Calculated properties

crystal & space group & method & plasma frequency [eV] & rms Fermi velocity ⟨v_F²⟩^(1/2) [×10⁵ m/s] & figure of merit ρ$_{0λ}$ [×10⁻¹⁶ Ω m²] & minimum plasma frequency [eV] & highest plasma frequency ω$_{p}$ in any direction [eV] & ρ × λ (best axis) [×10⁻¹⁶ Ω m²] \\
\hline
VMn$_{6}$Ge & P4/mmm & r²SCAN & 3.61 & 3.15 & 13.3 & 3.55 & 3.72 & 13.1 \\
Cu$_{3}$Se$_{2}$ & R3m & r²SCAN & 3.83 & 4.25 & 15.2 & 3.65 & 3.91 & 14.4 \\
Pd$_{9}$AgAl$_{2}$ & P4/mmm & r²SCAN & 4.11 & 3.53 & 12.3 & 3.94 & 4.20 & 12.1 \\
ScHf$_{3}$Fe$_{8}$ & R3m & r²SCAN & 3.17 & 3.31 & 17.4 & 3.07 & 3.22 & 17.0 \\